First-principles data

We ran r2SCAN shifted to the HSE06 gap on rhombohedral Pa2AmO7 [R-3m] and found that its refractive index at 589 nm (E ⊥ c) is 2.35 and its real part of the refractive index for E ∥ c at 589 nm is 2.52.

When rhombohedral Ga3O3(PO4) [R3m] is calculated with r2SCAN shifted to the HSE06 gap, the refractive index at 589 nm (E ⊥ c) is 1.75 and the real part of the refractive index for E ∥ c at 589 nm is 1.76.

We ran r2SCAN+U shifted to the HSE06 gap on monoclinic SrV(AsO4)2 [C2/m] and found that its real part of the refractive index at 589 nm with the electric field 4° off the b axis is 1.88, its RI at 589 nm (16° from the c axis) is 1.90 and its 589 nm refractive index along an indicatrix axis inclined at 20° to a is 1.99.

When orthorhombic Sr2TmNbO6 [Imm2] is calculated with r2SCAN shifted to the HSE06 gap, the RI at 589 nm (along a) is 2.04, the n (E ∥ b, λ = 589 nm) is 2.04 and the real part of the refractive index for E ∥ c at 589 nm is 2.03.

When orthorhombic Co2(AsO4)(OH) [Pnnm] is calculated with r2SCAN+U shifted to the HSE06 gap, the RI at 589 nm (along a) is 1.79, the n (E ∥ b, λ = 589 nm) is 1.81 and the real part of the refractive index for E ∥ c at 589 nm is 1.80.

When monoclinic SrFeNpO5 [C2/c] is calculated with r2SCAN+U shifted to the HSE06 gap, the RI at 589 nm (27° from the c axis) is 2.37, the 589 nm refractive index along an indicatrix axis inclined at 49° to a is 2.40 and the n (E ∥ b, λ = 589 nm) is 2.64.

We ran r2SCAN shifted to the HSE06 gap on trigonal AcBiTiO6 [P-31c] and found that its refractive index at 589 nm (E ⊥ c) is 2.27 and its real part of the refractive index for E ∥ c at 589 nm is 2.09.

We ran r2SCAN+U shifted to the HSE06 gap on monoclinic ordered Na1.5Li0.5MnO3 [C2/m] and found that its RI (λ = 589 nm, ⊥ ab plane) is 2.05, its n (E ∥ b, λ = 589 nm) is 2.27 and its RI at 589 nm (along a) is 2.28.